DFT results

Task: estimate the r2SCAN meta-GGA result for ScMg₂In₃ (space group Cmmm).
Answer: total spin moment 0.00 μB per formula unit

Q: What does r2SCAN meta-GGA give for CrFeRh2 (space group I4/mmm)?
A: The total spin moment is 0.00 μB/formula unit.

Task: estimate the HSEsol result for Hf₂VS₄Se₂ (space group C2/m) (remark: another spin order may be lower).
Answer: magnetic moment 1.00 μB per formula unit

Q: What does r2SCAN meta-GGA give for AlGeVO₅ (space group Pnma)?
A: The total spin moment is 0.00 μB per formula unit.

Task: estimate the r2SCAN meta-GGA result for MnNi₂Al₅ (space group I4/mmm).
Answer: total spin moment 2.62 μB per formula unit

Task: estimate the r2SCAN meta-GGA result for Co₃CrSe₄ (space group P4̄3m).
Answer: net magnetic moment 0.00 μB/formula unit

Task: estimate the revTPSS result for Co₂FeGa (space group Cmcm).
Answer: total magnetization 5.0 μB per formula unit

Q: What does r2SCAN meta-GGA give for YPdAs (space group Pnma)?
A: The magnetic moment is 0.00 μB per formula unit.

Q: What does r2SCAN+U give for åkermanite-type Ba₂MnGe₂O₇?
A: The total magnetization is 0.00 μB per formula unit.

Q: What does r2SCAN meta-GGA give for BaAuSi (space group P6₃/mmc)?
A: The net moment per formula unit is 0.00 μB.

Task: estimate the r2SCAN meta-GGA result for BaSc8As4Se6 (space group P2/m).
Answer: net magnetic moment 0.00 μB/formula unit

Q: What does r2SCAN meta-GGA give for RbKBi₂O₆ (space group R3)?
A: The total spin moment is 0.00 μB/formula unit.

Task: estimate the DFT (PBEsol) result for FeAu₂Ga (space group Fm3̄m) (remark: not the ground state).
Answer: total spin moment 3.01 μB per formula unit

Task: estimate the r2SCAN meta-GGA result for Mn₃Zn₅ (space group Cmmm) (remark: the magnetic order is undecided).
Answer: total spin moment per formula unit 3.70 μB

Task: estimate the r2SCAN meta-GGA result for Cr₃GeN (space group P4̄2₁m).
Answer: total magnetic moment per formula unit 0.00 μB

Task: estimate the r2SCAN meta-GGA result for Ti₂WGa (space group Fm3̄m).
Answer: total magnetization 0.00 μB per formula unit